First-principles data

Formula, Space group, Functional, Result
ordered Ga0.25Al0.75P, Amm2, MVS, directional harmonic mean hole mass ⟨1/mh*⟩⁻¹ 0.353 m_0
AlPOTeSe2, P1, mBEEF, directional harmonic mean hole mass ⟨1/mh*⟩⁻¹ 1.438 m_0; alloy formation enthalpy from the P1 parent compounds AlPOSe3 and AlPOTe3 8.104 meV atom⁻¹